## RhGaSe$_{3}$ (Pnma, no. 62), at 300 K
r2SCAN+rVV10 results
lattice thermal conductivity (a): 4.8 W/(m K)
lattice thermal conductivity (b): 21 W/(m K)
lattice thermal conductivity (c): 5.2 W/(m K)